Formula; Space group; Functional; Remark; Total spin moment per formula unit [μB]
trigonal Cl2F6K3W; No. 164; r²SCAN+U; -; 0.00
rhombohedral CoF6Tl; No. 148; HSE06; another spin order may be lower; 4.0
CaCd(O2)2; P21/c; r2SCAN; -; 0.00
monoclinic GaIrO6Sr2; No. 12; rMS-RPBEl; other calculations of this phase find no net moment; 1.99
orthorhombic CoFeNiPt; No. 47; r2SCAN; -; 6.04
rhombohedral Hf3KN4; No. 166; r2SCAN; -; 0.00
orthorhombic NiScZr2; No. 63; r2SCAN; -; 0.00
monoclinic Ni7Pt5; No. 12; PBEsol; -; 6.24
tetragonal AsCdP; No. 96; r2SCAN; -; 0.00
trigonal GeSnSr; No. 164; r²SCAN+rVV10; -; 0.00
trigonal Br3GaNi12Te20; No. 164; r²SCAN+rVV10; -; 0.00
orthorhombic H7Mg2Mn; No. 44; r2SCAN; -; 0.00
orthorhombic HLi2; No. 60; r²SCAN+rVV10; -; 0.00
rhombohedral Al4CoNi2Ru; No. 166; r2SCAN; another spin order may be lower; 1.63
rhombohedral Ag5FLi2; No. 166; r²SCAN+rVV10; -; 0.00
rhombohedral HfMg2O24S6Sn; No. 146; r2SCAN; -; 0.00